Calculated properties

mBEEF predicts that cubic NaMgRhH$_6$ (F$\bar{4}$3m) has a volume of the conventional unit cell of 315.4 Å³ and a number of atoms in the cell of 36.
DFT (r2SCAN) predicts that NpSeF (P-6m2) has a volume of the unit cell (Z = 1) of 60.99 Å³.
PBE+D3 gives tetragonal cobalt(II) antimonate (P4$_2$/mnm) (remark: D3 may have made this false) a unit cell volume of 209.2 Å³ and a number of atoms in the cell of 18.
DFT (PBEsol) gives LiNbO3-type zinc metatitanate a unit cell volume (hexagonal axes, 30 atoms) of 306.3 Å³ and a volume per atom of 10.21 Å³.
r2SCANh predicts that triclinic (OF$_2$)(PF$_5$) (P1) has a volume of the unit cell (9 atoms) of 137.2 Å³.
DFT (r2SCAN) gives tetragonal Cs$_2$Pb$_2$ClF$_5$ (P4mm) a unit cell volume of 254.9 Å³ and a number of formula units Z of 1.
r2SCAN+rVV10 gives monoclinic C$_6$H$_9$BrINO (P2$_1$/c) a cell volume of 905.2 Å³ and a number of formula units Z of 4.
DFT (r2SCAN) gives Rb2AcYTeS3 (Pm) a cell volume (8 atoms) of 262.6 Å³ and a volume per atom of 32.83 Å³.